Calculated properties

Cu11Hf4Ni in Cm, No. 8 | HSE06 hybrid DFT | mean density of states in a window of roughly ±0.4 eV centred on EF 0.378 states/eV per atom